crystal, space group, case, theory, V/N [Å³ per atom]
Y2SnGe, C2/m, 2 + 2 superlattice, PBEsol, 24.3